Computed values

formula  space group  theory  remark  result
tetragonal Ag₃SiSr  P4/nmm  PBEsol  -  total magnetic moment 0.00 μB per formula unit
monoclinic AgBaF₆Ni  C2  LDA  other calculations of this phase find no net moment  total spin moment per formula unit 1.00 μB
orthorhombic IrLiSi₂  Cmcm  r2SCAN  -  total magnetic moment 0.00 μB per formula unit
KBa7Bi3Se3  R3  r2SCAN  -  magnetic moment 0.00 μB per formula unit
cubic Cu₄InMn  F4̄3m  LDA  -  net moment 3.97 μB/formula unit
VWSn2  P-3m1  r2SCAN  -  total spin moment 0.14 μB/formula unit
cubic In₂O₇V₂  Fd3̄m  r2SCAN+U  -  total magnetic moment 2.00 μB/formula unit
trigonal N₂S₄Sc₃Zr₃  P3m1  r2SCAN  -  total magnetic moment 0.00 μB/formula unit
monoclinic AuSbTe  C2/c  r2SCAN  -  total magnetic moment 0.00 μB/formula unit
RbMgCrF7  Cmcm  PBE+U  another spin order may be lower  total magnetic moment 2.0 μB/formula unit
hexagonal BaCaMn₂O₆  P6̄m2  LDA  another spin order may be lower  M_tot 5.75 μB per formula unit
cubic Fe₂Gd  F4̄3m  HSE06  another spin order may be lower  magnetic moment per formula unit 4.03 μB
V2MoS5Te  P3m1  LDA  another spin order may be lower  magnetic moment 1.21 μB/formula unit
tetragonal Hg1223 (Ba₂Ca₂Cu₃HgO₈)  P4/mmm  r2SCAN  -  magnetic moment 0.00 μB/formula unit
monoclinic CrK₂NpTe₄  P2/m  r2SCAN+rVV10  -  magnetic moment per formula unit 7.00 μB
cubic SiTi₃  Fm3̄m  LDA (VWN)  doubtful: the smearing may have much effect on the result  net moment 0.30 μB/formula unit
antiperovskite Sc3InC  Pm-3m  r2SCAN  -  magnetic moment 0.00 μB per formula unit
Hf3Si3SbAs2  C2/m  r2SCAN  -  magnetic moment 0.00 μB/formula unit
Bi3O2S3  I4/mmm  r2SCAN+D4  -  net magnetic moment 0.00 μB per formula unit
CsKPt3Se4  Fdd2  r2SCAN+rVV10  -  magnetic moment per formula unit 0.00 μB
trigonal Pt₃Te₇  P3̄  r2SCAN+rVV10  -  magnetic moment per formula unit 0.00 μB
monoclinic PdSe₆Ta₂  C2/m  r2SCAN+rVV10  -  magnetic moment per formula unit 0.00 μB
Zn3MnSe4  I-42m  r2SCAN  -  magnetic moment 0.00 μB/formula unit
rhombohedral In₂Se₅Te  R3m  r2SCAN+rVV10  -  net magnetic moment 0.00 μB/formula unit
LiB9  P63/mmc  PBE  -  net magnetic moment 0.00 μB per formula unit
cubic cobalt ferrite (CoFe₂O₄)  Fd3̄m  PBE  -  total magnetic moment per formula unit 5.00 μB
cubic CrPb  P2₁3  PBEsol  not the ground state  total magnetic moment 3.40 μB/formula unit
K17Na12  I-43m  r2SCAN  -  magnetic moment per formula unit 0.00 μB
orthorhombic AlCu₄La  Cmmm  r2SCAN  -  net moment 0.00 μB/formula unit
CdTi(BO3)2  R-3  r2SCAN  -  total spin moment per formula unit 0.00 μB
Cd2CoO4  Imma  r2SCAN+U  -  total magnetic moment 0.00 μB per formula unit
rhombohedral CaCoF₆  R3̄m  r2SCAN  another spin order may be lower  net magnetic moment 5.00 μB per formula unit